At the r2SCAN+rVV10 level, RbCd2InBr6 (space group C2/c) shows an EFG tensor eigenvalue Vzz for In of -2.07 ×10²¹ V/m², a quadrupole asymmetry parameter for indium of 0.01, a modulus of the indium nuclear quadrupole coupling e²Qq/h of 38.6 MHz and a highest zero-field quadrupole resonance frequency of the In nuclei of 6.43 MHz.

At the HSE06 level, the Ta-Rh-Ni compound TaRhNi2 (space group I4/mmm, No. 139) shows a lowest ω_opt(Γ) (< 0 if imaginary) of 137.0 cm^-1.

According to PBEsol, the point defect Vac_Ni^0 in Ni17Ti6Ge4Si3 (space group I4mm, No. 107) (nickel-rich environment) has a defect formation energy of 0.25 eV.

At the r2SCAN+U level, BiNiPaO6 (space group P312) shows a formation energy of -2.18 eV atom⁻¹.